Calculated properties

the GaAs/GaP$_{0.3125}$As$_{0.6875}$ heterojunction, (001) orientation, at the in-plane lattice constant of AlAs was studied in HSE06 with spin–orbit coupling, where its electron barrier from the first layer into the second equals 0.163 eV, its hole barrier from the first layer into the second equals 0.077 eV, its calculated first layer's gap equals 1.271 eV and its calculated second layer's gap equals 1.512 eV.

Within HSE06 with spin–orbit coupling, the ZnSe/MgSe$_{0.0625}$S$_{0.9375}$ heterojunction, (001) orientation, at the in-plane lattice constant of GaAs is found to have an electron barrier from the first layer into the second of 0.547 eV, a hole barrier from the first layer into the second of 1.48 eV, a calculated first layer's gap of 2.32 eV and a calculated second layer's gap of 4.35 eV.